RbBe2P3O10 (space group C2/c) was studied in r²SCAN, where its vib. entropy (50 K) equals 26 J/(mol K), its vib. entropy (100 K) equals 72 J/(mol K), its vib. entropy (200 K) equals 163 J/(mol K), its vib. entropy (298 K) equals 245 J/(mol K), its vib. entropy (600 K) equals 446 J/(mol K) and its vib. entropy (1000 K) equals 629 J/(mol K).

NiAg₂In₄ (space group No. 166) was studied in PBEsol+DMFT, where its coefficient of the T-linear term in the electronic heat capacity equals 7.826 mJ/(mol K²).